RaLuFe4O7 (P1) was studied in r2SCAN+U, where its volume equals 13.9 Å³/atom.

Within hybrid DFT (HSE06), MnCo₂Zn₄ (R-3m, no. 166) (remark: doubtful) is found to have a volume of 14.1 Å³/atom.

Sr₂MoOS₃ (Immm, no. 71) was studied in DFT (r2SCAN), where its volume equals 20.9 Å³/atom.

AgPbI₃ (Cmcm, no. 63) was studied in MACE-MPA-0 (machine-learned potential), where its volume equals 37.6 Å³/atom.